Calculations on Si2Sb2Te3Se3 (P1, #1) with optB86b-vdW yield a mixing energy relative to SiSbTe3 and SiSbSe3 in the R-3 structure of 4.495 meV atom⁻¹.